Simulation summary

| Formula | Symmetry | Case | Method | Remark | Result |
|---|---|---|---|---|---|
| CoTi2O2(PO4)2 | P2_1/c, No. 14 | - | r2SCAN+U | - | mean local plus induced spin moment per Co atom 3 Bohr magnetons |
| Sr5Ge2Sb2 | Cmce | - | r2SCAN+rVV10 | - | E_above_hull 66 meV atom⁻¹; cohesive energy Ec 3.57 eV per atom; volumetric mass density 4.51 g/cc; heat of formation with spin-orbit effects included -0.963 eV per atom |
| HfNiPdZn | I-4m2 | - | r2SCAN | - | free-carrier plasma energy without interband screening 2.39 eV; minimum unscreened plasma energy over polarizations 1.84 eV; lowest plasmon frequency 13.73 eV; total solar absorptance of an opaque surface 45 %; VLT (10 nm film) 22 %; width of the hyperbolic region 0.00 eV |
| ZrTaNb14 | Cmmm, No. 65 | - | r2SCAN | - | average net Bader charge per Zr atom 0.86 e; average net Bader charge per Ta atom -0.29 e; average net Bader charge per Nb atom -0.04 e |
| monoclinic LaPt2Ge2 | P2_1/c, No. 14 | - | r2SCAN | - | g(EF) 0.38 per eV per atom |
| 2H-VS2 | P63/mmc | - | r2SCAN + spin-orbit coupling | - | local orbital moment on V for spin quantisation along the c axis -0.008 Bohr magnetons; mL(V) with spins along the a direction -0.004 Bohr magnetons |
| C16H20Cl2NiO10 | P-1, No. 2 | - | HSE06 | - | calculated Eg (direct) 4.50 eV |
| Fe8Co2Ge | C2/m, No. 12 | - | r2SCAN | - | Co magnetic moment 2.01 Bohr magnetons; Ge magnetic moment -0.09 Bohr magnetons |
| amorphous 43.8Ta2O5·46.2SiO2·10Al2O3 | - | - | r2SCAN+rVV10 | a learned potential made the glass | gravimetric density 5.237 g/cc; elastic modulus 71.456 GPa; mean cation coordination number 4.757; average bond length 1.831 angstrom; formation energy per atom -3.006 eV per atom |
| NaSbP2S6 | P2_1/c, No. 14 | - | r2SCAN | - | Vzz(Na) 0.119 ×10²¹ V/m²; EFG asymmetry (Na) 0.57; Na quadrupolar coupling constant CQ (absolute value) 0.300 MHz; Na NQR frequency ν_NQR (highest line) 0.158 MHz; Vzz(Sb) -11.3 ×10²¹ V/m²; EFG asymmetry (Sb) 0.08 |
| Cu3AsSe3S | Cm, No. 8 | holes | r2SCAN + spin-orbit coupling | The undoped crystal's own electrons and holes change the coefficient by 10 μV/K or more up to 10²¹ per cm³ at 300 K, up to 10²¹ at 600 K and up to 10²¹ at 900 K, and the second set's often at heavier doping and lower temperature too. Those values hang on the overlap, and on giving electrons and holes the same relaxation time. r2SCAN can close a real gap. HSE06 gives these bands no gap | 900 K Seebeck coefficient when doped to 1e+18 carriers per cubic centimeter 47 μV/K; 900 K Seebeck coefficient when doped to 1e+19 carriers per cubic centimeter 48 μV/K; 900 K Seebeck coefficient when doped to 1e+20 carriers per cubic centimeter 50 μV/K; 900 K Seebeck coefficient when doped to 1e+21 carriers per cubic centimeter 65 μV/K |
| IrAgB | Fdd2, No. 43 | - | r2SCAN | - | Vzz(Ag) 10.7 ×10²¹ V/m²; EFG asymmetry (Ag) 0.47; Vzz(B) 1.12 ×10²¹ V/m²; EFG asymmetry (B) 0.89; B quadrupolar coupling constant CQ (absolute value) 1.10 MHz; B NQR frequency ν_NQR (highest line) 0.620 MHz |
| BaCaLa2In4 | R-3m, No. 166 | - | r2SCAN | - | C_abs/V of a small sphere in water (400–700 nm) 24 μm²/μm³; C_abs/V of a small sphere in water (700–1350 nm) 5.2 μm²/μm³ |
| CaCo(AsO4)F | C2/c, No. 15 | - | r2SCAN+U | - | O 2p PDOS per atom integrated over occupied states 5.1; occupied O 2p band center relative to the valence band maximum -3.16 eV; F 2p PDOS per atom integrated over occupied states 5.7; occupied F 2p band center relative to the valence band maximum -4.54 eV |
| C4H2BrIN2 | Pnma, No. 62 | - | r2SCAN+rVV10 | - | calculated spin-orbit-corrected direct band-gap energy 3.19 eV |
| Ti2BiSb3 | Fmm2 | - | r2SCAN | - | E_f -0.35 eV per atom |
| ZrTi2W | P4/mmm, No. 123 | - | PBEsol | - | lowest q = 0 optical phonon frequency ν_opt (minus sign if imaginary) 89.59 cm^-1 |
| CrRh2Cu | Pmmm, No. 47 | - | r2SCAN | - | closest Rh–Cu contact distance 2.61 angstrom; closest Cr–Rh contact distance 2.62 angstrom |
| LaBiS3 | P2_1/m, No. 11 | - | r2SCAN + spin-orbit coupling | - | SOC-induced valence-band spin splitting 0.00 meV; linear-in-k valence-band spin-splitting parameter 0.00 eV Å; energy separation of the spin-split conduction bands 0.00 meV; k-linear conduction-band spin-splitting coefficient 0.00 eV Å |
| ScTiSbO6 | P-31c, No. 163 | silicon incorporated on the antimony sublattice (Si(Sb)) | r2SCAN with HSE06 band edges | - | unpaired electron number in the q = +2 state 1; unpaired electron number in the q = +1 state 0.00; unpaired electron number in the q = 0 state 1; unpaired electron number in the q = -1 state 0.00 |
| ErCoCu | Imma, No. 74 | - | HSE12 | doubtful: it relaxed to a cell whose proportions differ from the given one's by over 8% | calculated energy gap 0.00 eV |
| Sr2ZnPN | P2_1/m, No. 11 | - | r2SCAN shifted to the HSE06 gap | - | refractive index in the long-wavelength limit 2.64; ε_inf 6.95; RI at 589 nm 3.04; long-wavelength birefringence 0.305; double refraction for 589 nm light 0.590; direct-transition absorption onset at α = 1 × 10⁴ cm⁻¹ 2.19 eV |
| InOCl | Pmmn, No. 59 | - | HSE06+D3(BJ) | - | calculated energy gap 4.06 eV |
| TiIrGe | Ima2, No. 46 | - | r2SCAN | - | g(EF) 0.67 per eV per atom |